DFT results

With DFT-r2SCAN, we obtain for the (110) surface of Pb3SSeTe (space group P21/m) (7.7 Å film) a surface ionization energy of 4.85 eV.